First-principles data

Compound  Space group  Theory  Result
BaMg2Ga2  I4/mmm  r2SCAN meta-GGA  nearest neighbours (Ga–Ga) 2.56 Å; nearest neighbours (Mg–Ga) 2.86 Å; nearest neighbours (Ba–Ga) 3.58 Å
Bi2Sr2Ba2S  I4/mmm, #139  r²SCAN+rVV10  nearest neighbours (Sr–S) 2.76 Å; nearest neighbours (Ba–S) 3.20 Å; nearest neighbours (Ba–Bi) 3.56 Å
AuFe4Hf  F-43m, #216  r2SCAN meta-GGA  nearest neighbours (Fe–Fe) 2.44 Å; nearest neighbours (Fe–Au) 2.88 Å; nearest neighbours (Hf–Fe) 2.88 Å
CaSrSeS  R3m, #160  r²SCAN+rVV10  nearest neighbours (Ca–S) 2.90 Å; nearest neighbours (Ca–Se) 2.96 Å; nearest neighbours (Sr–S) 3.00 Å